Simulation summary

When Li1 Te4 Tl1 Zn2 (#121) is calculated with r²SCAN+rVV10, the unit cell volume is 488.8 Å³ and the number of atoms in the cell is 16.